Computed values

Within PBEsol+DMFT, Ca2RhCuGa (Imm2) is found to have an electronic specific heat coefficient of 5.330 mJ/(mol K²).
Within r2SCAN, NiIrP (F-43m) is found to have a hull distance of 0.0 meV per atom, an E_coh of 5.57 eV atom⁻¹, a density of states at the Fermi level of 0.50 per eV per atom, a band-structure Sommerfeld coefficient γ_band of 3.54 mJ/(mol K²), a volumetric mass density of 11.97 g cm⁻³ and a ΔHf (incl. SOC) of -0.507 eV atom⁻¹.
BaSr3O4 (Pm-3m) was studied in r2SCAN, where its phonon entropy Sph(50 K) equals 20.8 J/(mol K), its phonon entropy Sph(100 K) equals 76.0 J/(mol K), its phonon entropy Sph(200 K) equals 173.6 J/(mol K), its phonon entropy Sph(298 K) equals 243.2 J/(mol K), its phonon entropy Sph(600 K) equals 376.0 J/(mol K) and its phonon entropy Sph(1000 K) equals 476.8 J/(mol K).
Within PBEsol+DMFT, NbSiC2 (Pmc21) is found to have an electronic specific heat coefficient of 3.888 mJ/(mol K²).
Ti10Ge3Si3 (P-62m) was studied in r2SCAN, where its hull distance equals 2 meV per atom, its E_coh equals 5.30 eV atom⁻¹, its density of states at the Fermi level equals 0.51 per eV per atom, its band-structure Sommerfeld coefficient γ_band equals 19.4 mJ/(mol K²) and its volumetric mass density equals 5.17 g cm⁻³.
Ba5Ru2O9Cl2 (P6_3/mmc) was studied in r2SCAN, where its phonon entropy Sph(50 K) equals 65 J/(mol K), its phonon entropy Sph(100 K) equals 185 J/(mol K), its phonon entropy Sph(200 K) equals 380 J/(mol K), its phonon entropy Sph(298 K) equals 522 J/(mol K), its phonon entropy Sph(600 K) equals 808 J/(mol K) and its phonon entropy Sph(1000 K) equals 1031 J/(mol K).
Within r2SCAN, Zr5Sn (P-62m) is found to have a hull distance of 84 meV per atom, an E_coh of 5.48 eV atom⁻¹, a density of states at the Fermi level of 1.10 per eV per atom, a band-structure Sommerfeld coefficient γ_band of 15.48 mJ/(mol K²), a volumetric mass density of 6.94 g cm⁻³ and a ΔHf (incl. SOC) of -0.197 eV atom⁻¹.
VNi14Sb (P4/mmm) was studied in r2SCAN, where its hull distance equals 54 meV per atom, its E_coh equals 4.56 eV atom⁻¹, its density of states at the Fermi level equals 1.19 per eV per atom, its band-structure Sommerfeld coefficient γ_band equals 44.8 mJ/(mol K²), its volumetric mass density equals 9.26 g cm⁻³ and its ΔHf (incl. SOC) equals -0.033 eV atom⁻¹.
Nb4MoMn5 (P4/mmm) was studied in r2SCAN, where its hull distance equals 139 meV per atom, its E_coh equals 4.67 eV atom⁻¹, its density of states at the Fermi level equals 0.55 per eV per atom, its band-structure Sommerfeld coefficient γ_band equals 13.0 mJ/(mol K²) and its volumetric mass density equals 8.50 g cm⁻³.
Ta3VMo4 (P4/mmm) was studied in r2SCAN, where its hull distance equals 34 meV per atom, its E_coh equals 6.54 eV atom⁻¹, its density of states at the Fermi level equals 0.65 per eV per atom, its band-structure Sommerfeld coefficient γ_band equals 12.24 mJ/(mol K²), its volumetric mass density equals 12.62 g cm⁻³ and its ΔHf (incl. SOC) equals -0.167 eV atom⁻¹.
Ba2RhCu3Sb4 (P-4m2) was studied in r2SCAN, where its hull distance equals 93 meV per atom, its E_coh equals 3.70 eV atom⁻¹, its density of states at the Fermi level equals 0.36 per eV per atom, its band-structure Sommerfeld coefficient γ_band equals 8.5 mJ/(mol K²), its volumetric mass density equals 7.42 g cm⁻³ and its ΔHf (incl. SOC) equals -0.562 eV atom⁻¹.
Within self-consistent phonons (a learned potential corrected by r²SCAN, on DFT's structure as the potential relaxed it when warm), Ti2ON2 (P1) is found to have a SCPH vibrational entropy S_vib at room temperature (r2SCAN-corrected potential) of 73.5 J/(mol K), a vibrational free energy at room temperature from SCPH with an r2SCAN-corrected potential of 58.5 meV per atom, a volume at room temperature from SCPH with an r2SCAN-corrected machine-learned potential of 10.58 Å^3/atom and a σ^A (300 K, SCPH, r²SCAN-corrected ML potential) of 0.232.
Within r2SCAN, ScMgAgIn (F-43m) is found to have a hull distance of 35 meV per atom, an E_coh of 3.10 eV atom⁻¹, a density of states at the Fermi level of 0.35 per eV per atom, a band-structure Sommerfeld coefficient γ_band of 3.32 mJ/(mol K²) and a volumetric mass density of 5.96 g cm⁻³.
Within r2SCAN, Pd8AuSn6 (R-3) is found to have a hull distance of 75 meV per atom, an E_coh of 4.12 eV atom⁻¹, a density of states at the Fermi level of 0.37 per eV per atom, a band-structure Sommerfeld coefficient γ_band of 13.2 mJ/(mol K²), a volumetric mass density of 10.09 g cm⁻³ and a ΔHf (incl. SOC) of -0.398 eV atom⁻¹.
Within a learned potential, harmonic, on a structure that the potential relaxed and DFT didn't, Ga7B3 (P2_1/m) is found to have an upper-to-lower edge frequency ratio of the lowest phonon band gap (machine-learning potential, 1 if no gap) of 1.05, a zero-point energy from a machine-learned potential of 56.7 meV per atom and a vibrational contribution to the entropy at T = 298 K (ML potential) of 310 J/(mol K).
WNiPt14 (P4/mmm) was studied in r2SCAN, where its hull distance equals 21 meV per atom, its E_coh equals 5.88 eV atom⁻¹, its density of states at the Fermi level equals 1.09 per eV per atom, its band-structure Sommerfeld coefficient γ_band equals 41.0 mJ/(mol K²), its volumetric mass density equals 20.5 g cm⁻³ and its ΔHf (incl. SOC) equals -0.109 eV atom⁻¹.
Within PBEsol+DMFT, Ti4Zn2ON (Amm2) (1 + 1 superlattice) is found to have an electronic specific heat coefficient of 19.304 mJ/(mol K²).
KSmS2 (R-3m) was studied in r²SCAN+rVV10, where its isochoric heat capacity CV at T = 50 K equals 27.6 J/(mol K), its isochoric heat capacity CV at T = 100 K equals 62.4 J/(mol K), its isochoric heat capacity CV at T = 200 K equals 87.2 J/(mol K), its isochoric heat capacity CV at T = 298 K equals 93.6 J/(mol K), its isochoric heat capacity CV at T = 600 K equals 98.4 J/(mol K) and its isochoric heat capacity CV at T = 1000 K equals 99.2 J/(mol K).
HoMgIn (P-62m) was studied in r2SCAN, where its hull distance equals 0.0 meV per atom, its density of states at the Fermi level equals 0.13 per eV per atom, its band-structure Sommerfeld coefficient γ_band equals 0.90 mJ/(mol K²) and its volumetric mass density equals 6.75 g cm⁻³.
Sn2GeF6 (P-1) was studied in r2SCAN, where its isochoric heat capacity CV at T = 50 K equals 71.1 J/(mol K), its isochoric heat capacity CV at T = 100 K equals 128.7 J/(mol K), its isochoric heat capacity CV at T = 200 K equals 182.7 J/(mol K), its isochoric heat capacity CV at T = 298 K equals 202.5 J/(mol K), its isochoric heat capacity CV at T = 600 K equals 218.7 J/(mol K) and its isochoric heat capacity CV at T = 1000 K equals 222.3 J/(mol K).
HfZr2TaN (P4/mmm) was studied in r2SCAN, where its hull distance equals 96 meV per atom, its E_coh equals 6.84 eV atom⁻¹, its density of states at the Fermi level equals 0.56 per eV per atom, its band-structure Sommerfeld coefficient γ_band equals 6.60 mJ/(mol K²), its volumetric mass density equals 10.29 g cm⁻³ and its ΔHf (incl. SOC) equals -0.744 eV atom⁻¹.
double perovskite Ba2MgTeO6 was studied in r2SCAN, where its isochoric heat capacity CV at T = 50 K equals 33 J/(mol K), its isochoric heat capacity CV at T = 100 K equals 89 J/(mol K), its isochoric heat capacity CV at T = 200 K equals 163 J/(mol K), its isochoric heat capacity CV at T = 298 K equals 199 J/(mol K), its isochoric heat capacity CV at T = 600 K equals 234 J/(mol K) and its isochoric heat capacity CV at T = 1000 K equals 244 J/(mol K).
ZrFeSi (Pnma) was studied in PBEsol+DMFT at 600 K with a fixed double counting, where its share of the density of states projected onto magnetic ions at the poorer gap edge in dynamical mean-field theory (0 if there is no gap or a wide band sets it) equals 0.00 % and its electronic heat capacity coefficient by DMFT equals 36.0 mJ/(mol K²).
ZrTi6Sn6 (P6/mmm) was studied in r2SCAN, where its hull distance equals 0.0 meV per atom, its E_coh equals 4.54 eV atom⁻¹, its density of states at the Fermi level equals 0.47 per eV per atom, its band-structure Sommerfeld coefficient γ_band equals 14.4 mJ/(mol K²), its volumetric mass density equals 6.82 g cm⁻³ and its ΔHf (incl. SOC) equals -0.435 eV atom⁻¹.
Within r2SCAN, La4MgZn2Al (R-3m) is found to have a hull distance of 44 meV per atom, an E_coh of 3.27 eV atom⁻¹, a density of states at the Fermi level of 1.08 per eV per atom, a band-structure Sommerfeld coefficient γ_band of 20.32 mJ/(mol K²) and a volumetric mass density of 5.46 g cm⁻³.
Within r2SCAN, Ag2Zn2Ga5 (P-1) is found to have a hull distance of 89 meV per atom, an E_coh of 2.48 eV atom⁻¹, a density of states at the Fermi level of 0.26 per eV per atom, a band-structure Sommerfeld coefficient γ_band of 5.49 mJ/(mol K²) and a volumetric mass density of 7.41 g cm⁻³.
Within r2SCAN, Pt4CuZnAl2 (R-3m) is found to have a hull distance of 59 meV per atom, an E_coh of 5.17 eV atom⁻¹, a density of states at the Fermi level of 0.41 per eV per atom, a band-structure Sommerfeld coefficient γ_band of 7.84 mJ/(mol K²), a volumetric mass density of 14.27 g cm⁻³ and a ΔHf (incl. SOC) of -0.723 eV atom⁻¹.
As measured, Mg2V2O7 (phase not stated) has a heat capacity of 48.63 cal/(mol K) (298 K). alpha-Mg2V2O7 (P21/c) was studied in r2SCAN, where its isochoric heat capacity CV at T = 50 K equals 18 J/(mol K), its isochoric heat capacity CV at T = 100 K equals 69 J/(mol K), its isochoric heat capacity CV at T = 200 K equals 151 J/(mol K), its isochoric heat capacity CV at T = 298 K equals 195 J/(mol K), its isochoric heat capacity CV at T = 600 K equals 246 J/(mol K) and its isochoric heat capacity CV at T = 1000 K equals 264 J/(mol K).
Within r2SCAN, LaYAl3 (Cmcm) is found to have a hull distance of 48 meV per atom, an E_coh of 4.25 eV atom⁻¹, a density of states at the Fermi level of 0.53 per eV per atom, a band-structure Sommerfeld coefficient γ_band of 6.25 mJ/(mol K²) and a volumetric mass density of 3.99 g cm⁻³.
Within r2SCAN, NbVMo2 (Fm-3m) is found to have a hull distance of 36 meV per atom, an E_coh of 5.69 eV atom⁻¹, a density of states at the Fermi level of 0.60 per eV per atom, a band-structure Sommerfeld coefficient γ_band of 5.64 mJ/(mol K²) and a volumetric mass density of 8.99 g cm⁻³.
Within PBEsol+DMFT, Mo2Co5Rh (Amm2) is found to have an electronic specific heat coefficient of 33.840 mJ/(mol K²).
Zn3Si7P6 (I-43m) was studied in r²SCAN, harmonic, where its ω_upper/ω_lower of the lowest phonon gap (r2SCAN, 1 if none) equals 1.02, its ZPVE (r²SCAN) equals 55.7 meV per atom and its vib. entropy (298 K, r2SCAN) equals 349 J/(mol K).